Calculations on EuMn2Sb2 (space group P-3m1) with HSE12s (remark: not the ground state) yield a magnetic moment of 3.40 Bohr magnetons per atom.